Computed values

Calculations on holes in kyanite (Al2O5Si) with HSE06 with spin–orbit coupling yield a Seebeck coefficient S at T = 600 K and doping concentration 1e+18 cm⁻³ of 748 uV/K, a Seebeck coefficient S at T = 600 K and doping concentration 1e+19 cm⁻³ of 550 uV/K, a Seebeck coefficient S at T = 600 K and doping concentration 1e+20 cm⁻³ of 352 uV/K and a Seebeck coefficient S at T = 600 K and doping concentration 1e+21 cm⁻³ of 159 uV/K. With HSE06 with spin–orbit coupling, we obtain for electrons in MgHgSe2 [R3m] a Seebeck coefficient S at T = 600 K and doping concentration 1e+18 cm⁻³ of -297 uV/K and a Seebeck coefficient S at T = 600 K and doping concentration 1e+19 cm⁻³ of -127 uV/K. Calculations on holes in InS [R3m] with HSE06 with spin–orbit coupling yield a Seebeck coefficient S at T = 600 K and doping concentration 1e+18 cm⁻³ of 555 uV/K, a Seebeck coefficient S at T = 600 K and doping concentration 1e+19 cm⁻³ of 358 uV/K, a Seebeck coefficient S at T = 600 K and doping concentration 1e+20 cm⁻³ of 172 uV/K and a Seebeck coefficient S at T = 600 K and doping concentration 1e+21 cm⁻³ of 49 uV/K. With HSE06 with spin–orbit coupling, we obtain for electrons in Cu2Ga2SeS3 [C2] a Seebeck coefficient S at T = 600 K and doping concentration 1e+18 cm⁻³ of -365 uV/K, a Seebeck coefficient S at T = 600 K and doping concentration 1e+19 cm⁻³ of -180 uV/K and a Seebeck coefficient S at T = 600 K and doping concentration 1e+20 cm⁻³ of -57 uV/K. With HSE06 with spin–orbit coupling, we obtain for electrons in 3R-ZrCl2 [R3m] a Seebeck coefficient S at T = 600 K and doping concentration 1e+18 cm⁻³ of -703 uV/K, a Seebeck coefficient S at T = 600 K and doping concentration 1e+19 cm⁻³ of -505 uV/K, a Seebeck coefficient S at T = 600 K and doping concentration 1e+20 cm⁻³ of -309 uV/K and a Seebeck coefficient S at T = 600 K and doping concentration 1e+21 cm⁻³ of -131 uV/K. Calculations on electrons in Cd(C2H6OS)2(SCN)2 [P-1] with r²SCAN with spin–orbit coupling yield a Seebeck coefficient S at T = 600 K and doping concentration 1e+18 cm⁻³ of -746 uV/K, a Seebeck coefficient S at T = 600 K and doping concentration 1e+19 cm⁻³ of -547 uV/K, a Seebeck coefficient S at T = 600 K and doping concentration 1e+20 cm⁻³ of -349 uV/K and a Seebeck coefficient S at T = 600 K and doping concentration 1e+21 cm⁻³ of -149 uV/K. With HSE06 with spin–orbit coupling, we obtain for free carriers (electrons) in AsBiCa3 [Pmmn] a Seebeck coefficient S at T = 600 K and doping concentration 1e+18 cm⁻³ of -624 uV/K, a Seebeck coefficient S at T = 600 K and doping concentration 1e+19 cm⁻³ of -429 uV/K, a Seebeck coefficient S at T = 600 K and doping concentration 1e+20 cm⁻³ of -247 uV/K and a Seebeck coefficient S at T = 600 K and doping concentration 1e+21 cm⁻³ of -92 uV/K. With r²SCAN with spin–orbit coupling, we obtain for free carriers (electrons) in CaMg2Sb2 [P-3m1] (remark: The undoped crystal's own electrons and holes change the coefficient by 10 μV/K or more up to 10¹⁸ per cm³ at 900 K, and the second set's often at heavier doping and lower temperature too. Those values hang on the gap, and on giving electrons and holes the same relaxation time. r2SCAN usually makes a gap too narrow. HSE06 gives these bands a gap of 1.14 eV) a Seebeck coefficient S at T = 600 K and doping concentration 1e+18 cm⁻³ of -603 uV/K, a Seebeck coefficient S at T = 600 K and doping concentration 1e+19 cm⁻³ of -406 uV/K, a Seebeck coefficient S at T = 600 K and doping concentration 1e+20 cm⁻³ of -216 uV/K and a Seebeck coefficient S at T = 600 K and doping concentration 1e+21 cm⁻³ of -69 uV/K. Calculations on holes in LaInPO [R-3m] with HSE06 with spin–orbit coupling yield a Seebeck coefficient S at T = 600 K and doping concentration 1e+18 cm⁻³ of 676 uV/K, a Seebeck coefficient S at T = 600 K and doping concentration 1e+19 cm⁻³ of 478 uV/K, a Seebeck coefficient S at T = 600 K and doping concentration 1e+20 cm⁻³ of 282 uV/K and a Seebeck coefficient S at T = 600 K and doping concentration 1e+21 cm⁻³ of 105 uV/K. With r²SCAN with spin–orbit coupling, we obtain for holes in GeInO6Ta [P-31c] a Seebeck coefficient S at T = 600 K and doping concentration 1e+18 cm⁻³ of 853 uV/K, a Seebeck coefficient S at T = 600 K and doping concentration 1e+19 cm⁻³ of 655 uV/K, a Seebeck coefficient S at T = 600 K and doping concentration 1e+20 cm⁻³ of 457 uV/K and a Seebeck coefficient S at T = 600 K and doping concentration 1e+21 cm⁻³ of 260 uV/K. With r²SCAN with spin–orbit coupling, we obtain for holes in Bi2CaO6 [P42/mnm] (remark: The undoped crystal's own electrons and holes change the coefficient by 10 μV/K or more up to 10¹⁹ per cm³ at 300 K, up to 10²⁰ at 600 K and up to 10²¹ at 900 K, and the second set's often at heavier doping and lower temperature too. Those values, of which some even have their sign reversed, hang on the gap, and on giving electrons and holes the same relaxation time. r2SCAN usually makes a gap too narrow. HSE06 gives these bands a gap of 0.99 eV) a Seebeck coefficient S at T = 600 K and doping concentration 1e+18 cm⁻³ of -132 uV/K, a Seebeck coefficient S at T = 600 K and doping concentration 1e+19 cm⁻³ of -103 uV/K, a Seebeck coefficient S at T = 600 K and doping concentration 1e+20 cm⁻³ of 190 uV/K and a Seebeck coefficient S at T = 600 K and doping concentration 1e+21 cm⁻³ of 122 uV/K. Calculations on holes in La2PtO4 [Cmce] with HSE06 with spin–orbit coupling yield a Seebeck coefficient S at T = 600 K and doping concentration 1e+18 cm⁻³ of 785 uV/K, a Seebeck coefficient S at T = 600 K and doping concentration 1e+19 cm⁻³ of 587 uV/K, a Seebeck coefficient S at T = 600 K and doping concentration 1e+20 cm⁻³ of 391 uV/K and a Seebeck coefficient S at T = 600 K and doping concentration 1e+21 cm⁻³ of 210 uV/K. With r²SCAN with spin–orbit coupling, we obtain for free carriers (electrons) in LaO6SbSr2 [P21/c] a Seebeck coefficient S at T = 600 K and doping concentration 1e+18 cm⁻³ of -595 uV/K, a Seebeck coefficient S at T = 600 K and doping concentration 1e+19 cm⁻³ of -400 uV/K, a Seebeck coefficient S at T = 600 K and doping concentration 1e+20 cm⁻³ of -224 uV/K and a Seebeck coefficient S at T = 600 K and doping concentration 1e+21 cm⁻³ of -99 uV/K. Calculations on holes in MoO2Cl2·H2O [Pmn21] with HSE06 with spin–orbit coupling yield a Seebeck coefficient S at T = 600 K and doping concentration 1e+18 cm⁻³ of 845 uV/K, a Seebeck coefficient S at T = 600 K and doping concentration 1e+19 cm⁻³ of 647 uV/K, a Seebeck coefficient S at T = 600 K and doping concentration 1e+20 cm⁻³ of 449 uV/K and a Seebeck coefficient S at T = 600 K and doping concentration 1e+21 cm⁻³ of 252 uV/K. With HSE06 with spin–orbit coupling, we obtain for electrons in Zn3BeO4 [Pmn21] a Seebeck coefficient S at T = 600 K and doping concentration 1e+18 cm⁻³ of -438 uV/K, a Seebeck coefficient S at T = 600 K and doping concentration 1e+19 cm⁻³ of -245 uV/K and a Seebeck coefficient S at T = 600 K and doping concentration 1e+20 cm⁻³ of -88 uV/K. With HSE06 with spin–orbit coupling, we obtain for holes in ThSiS [I4/mmm] a Seebeck coefficient S at T = 600 K and doping concentration 1e+18 cm⁻³ of 70 uV/K, a Seebeck coefficient S at T = 600 K and doping concentration 1e+19 cm⁻³ of 70 uV/K and a Seebeck coefficient S at T = 600 K and doping concentration 1e+20 cm⁻³ of 70 uV/K. With HSE06 with spin–orbit coupling, we obtain for free carriers (electrons) in AgBi3O10P2 [P1] a Seebeck coefficient S at T = 600 K and doping concentration 1e+18 cm⁻³ of -689 uV/K, a Seebeck coefficient S at T = 600 K and doping concentration 1e+19 cm⁻³ of -491 uV/K, a Seebeck coefficient S at T = 600 K and doping concentration 1e+20 cm⁻³ of -294 uV/K and a Seebeck coefficient S at T = 600 K and doping concentration 1e+21 cm⁻³ of -111 uV/K. With r²SCAN with spin–orbit coupling, we obtain for free carriers (electrons) in F4Zr [P21/c] a Seebeck coefficient S at T = 600 K and doping concentration 1e+18 cm⁻³ of -726 uV/K, a Seebeck coefficient S at T = 600 K and doping concentration 1e+19 cm⁻³ of -528 uV/K, a Seebeck coefficient S at T = 600 K and doping concentration 1e+20 cm⁻³ of -332 uV/K and a Seebeck coefficient S at T = 600 K and doping concentration 1e+21 cm⁻³ of -149 uV/K. With r²SCAN with spin–orbit coupling, we obtain for holes in HO5PSi [C2/c] a Seebeck coefficient S at T = 600 K and doping concentration 1e+18 cm⁻³ of 753 uV/K, a Seebeck coefficient S at T = 600 K and doping concentration 1e+19 cm⁻³ of 555 uV/K, a Seebeck coefficient S at T = 600 K and doping concentration 1e+20 cm⁻³ of 358 uV/K and a Seebeck coefficient S at T = 600 K and doping concentration 1e+21 cm⁻³ of 171 uV/K. Calculations on free carriers (electrons) in SSe2Sr3 [Immm] with r²SCAN with spin–orbit coupling yield a Seebeck coefficient S at T = 600 K and doping concentration 1e+18 cm⁻³ of -582 uV/K, a Seebeck coefficient S at T = 600 K and doping concentration 1e+19 cm⁻³ of -385 uV/K, a Seebeck coefficient S at T = 600 K and doping concentration 1e+20 cm⁻³ of -196 uV/K and a Seebeck coefficient S at T = 600 K and doping concentration 1e+21 cm⁻³ of -60 uV/K. Calculations on holes in Ba4C2CuLiO10 [I-42m] with HSE06 with spin–orbit coupling yield a Seebeck coefficient S at T = 600 K and doping concentration 1e+18 cm⁻³ of 685 uV/K, a Seebeck coefficient S at T = 600 K and doping concentration 1e+19 cm⁻³ of 486 uV/K, a Seebeck coefficient S at T = 600 K and doping concentration 1e+20 cm⁻³ of 288 uV/K and a Seebeck coefficient S at T = 600 K and doping concentration 1e+21 cm⁻³ of 99 uV/K. Calculations on electrons in α-Hf2O(PO4)2 [C2/m] with HSE06 with spin–orbit coupling yield a Seebeck coefficient S at T = 600 K and doping concentration 1e+18 cm⁻³ of -691 uV/K, a Seebeck coefficient S at T = 600 K and doping concentration 1e+19 cm⁻³ of -493 uV/K, a Seebeck coefficient S at T = 600 K and doping concentration 1e+20 cm⁻³ of -294 uV/K and a Seebeck coefficient S at T = 600 K and doping concentration 1e+21 cm⁻³ of -99 uV/K. With r²SCAN with spin–orbit coupling, we obtain for holes in hemimorphite (Zn4Si2O7(OH)2·H2O) a Seebeck coefficient S at T = 600 K and doping concentration 1e+18 cm⁻³ of 807 uV/K, a Seebeck coefficient S at T = 600 K and doping concentration 1e+19 cm⁻³ of 609 uV/K, a Seebeck coefficient S at T = 600 K and doping concentration 1e+20 cm⁻³ of 411 uV/K and a Seebeck coefficient S at T = 600 K and doping concentration 1e+21 cm⁻³ of 214 uV/K. With r²SCAN with spin–orbit coupling, we obtain for holes in CeMg2Si2-type As2BaPd2 (remark: The undoped crystal's own electrons and holes change the coefficient by 10 μV/K or more up to 10²¹ per cm³ at 300 K, up to 10²¹ at 600 K and up to 10²¹ at 900 K, and the second set's often at heavier doping and lower temperature too. Those values, of which some even have their sign reversed, hang on the overlap, and on giving electrons and holes the same relaxation time. r2SCAN can close a real gap) a Seebeck coefficient S at T = 600 K and doping concentration 1e+18 cm⁻³ of -12 uV/K, a Seebeck coefficient S at T = 600 K and doping concentration 1e+19 cm⁻³ of -13 uV/K, a Seebeck coefficient S at T = 600 K and doping concentration 1e+20 cm⁻³ of -13 uV/K and a Seebeck coefficient S at T = 600 K and doping concentration 1e+21 cm⁻³ of -16 uV/K. With r²SCAN with spin–orbit coupling, we obtain for holes in AgGeO5Sb [C2/c] (remark: The undoped crystal's own electrons and holes change the coefficient by 10 μV/K or more up to 10¹⁸ per cm³ at 600 K and up to 10²⁰ at 900 K, and the second set's often at heavier doping and lower temperature too. Those values, of which some even have their sign reversed, hang on the gap, and on giving electrons and holes the same relaxation time. r2SCAN usually makes a gap too narrow. HSE06 gives these bands a gap of 2.05 eV; The holes are so heavy that they may hop rather than move in bands, which the calculation assumes) a Seebeck coefficient S at T = 600 K and doping concentration 1e+18 cm⁻³ of 694 uV/K, a Seebeck coefficient S at T = 600 K and doping concentration 1e+19 cm⁻³ of 639 uV/K, a Seebeck coefficient S at T = 600 K and doping concentration 1e+20 cm⁻³ of 442 uV/K and a Seebeck coefficient S at T = 600 K and doping concentration 1e+21 cm⁻³ of 247 uV/K. Calculations on electrons in As8Te9 [R-3m] with HSE06 with spin–orbit coupling yield a Seebeck coefficient S at T = 600 K and doping concentration 1e+18 cm⁻³ of -47 uV/K, a Seebeck coefficient S at T = 600 K and doping concentration 1e+19 cm⁻³ of -58 uV/K and a Seebeck coefficient S at T = 600 K and doping concentration 1e+20 cm⁻³ of -95 uV/K. Calculations on holes in ordered Sr0.75Ca0.25HfO3 [Pm] with r²SCAN with spin–orbit coupling yield a Seebeck coefficient S at T = 600 K and doping concentration 1e+18 cm⁻³ of 832 uV/K, a Seebeck coefficient S at T = 600 K and doping concentration 1e+19 cm⁻³ of 634 uV/K, a Seebeck coefficient S at T = 600 K and doping concentration 1e+20 cm⁻³ of 437 uV/K and a Seebeck coefficient S at T = 600 K and doping concentration 1e+21 cm⁻³ of 247 uV/K. Calculations on holes in In5As3Se3 [Pmm2] with r²SCAN with spin–orbit coupling (remark: The undoped crystal's own electrons and holes change the coefficient by 10 μV/K or more up to 10¹⁹ per cm³ at 600 K and up to 10¹⁹ at 900 K, and the second set's often at heavier doping and lower temperature too. Those values, of which some even have their sign reversed, hang on the gap, and on giving electrons and holes the same relaxation time. r2SCAN usually makes a gap too narrow. HSE06 gives these bands a gap of 0.85 eV) yield a Seebeck coefficient S at T = 600 K and doping concentration 1e+18 cm⁻³ of 83 uV/K, a Seebeck coefficient S at T = 600 K and doping concentration 1e+19 cm⁻³ of 403 uV/K, a Seebeck coefficient S at T = 600 K and doping concentration 1e+20 cm⁻³ of 220 uV/K and a Seebeck coefficient S at T = 600 K and doping concentration 1e+21 cm⁻³ of 66 uV/K. Calculations on free carriers (electrons) in CuO3Y [Pbcm] with HSE06 with spin–orbit coupling yield a Seebeck coefficient S at T = 600 K and doping concentration 1e+18 cm⁻³ of -810 uV/K, a Seebeck coefficient S at T = 600 K and doping concentration 1e+19 cm⁻³ of -612 uV/K, a Seebeck coefficient S at T = 600 K and doping concentration 1e+20 cm⁻³ of -414 uV/K and a Seebeck coefficient S at T = 600 K and doping concentration 1e+21 cm⁻³ of -225 uV/K. Calculations on holes in InAl3N4 [Cm] with r²SCAN with spin–orbit coupling yield a Seebeck coefficient S at T = 600 K and doping concentration 1e+18 cm⁻³ of 710 uV/K, a Seebeck coefficient S at T = 600 K and doping concentration 1e+19 cm⁻³ of 512 uV/K, a Seebeck coefficient S at T = 600 K and doping concentration 1e+20 cm⁻³ of 314 uV/K and a Seebeck coefficient S at T = 600 K and doping concentration 1e+21 cm⁻³ of 130 uV/K. With HSE06 with spin–orbit coupling, we obtain for holes in AgF4OV [P21/c] (remark: The holes are so heavy that they may hop rather than move in bands, which the calculation assumes) a Seebeck coefficient S at T = 600 K and doping concentration 1e+18 cm⁻³ of 785 uV/K, a Seebeck coefficient S at T = 600 K and doping concentration 1e+19 cm⁻³ of 587 uV/K, a Seebeck coefficient S at T = 600 K and doping concentration 1e+20 cm⁻³ of 388 uV/K and a Seebeck coefficient S at T = 600 K and doping concentration 1e+21 cm⁻³ of 187 uV/K. Calculations on holes in Sr2Ca2BiSbO [I4mm] with HSE06 with spin–orbit coupling yield a Seebeck coefficient S at T = 600 K and doping concentration 1e+18 cm⁻³ of 487 uV/K, a Seebeck coefficient S at T = 600 K and doping concentration 1e+19 cm⁻³ of 293 uV/K and a Seebeck coefficient S at T = 600 K and doping concentration 1e+20 cm⁻³ of 126 uV/K.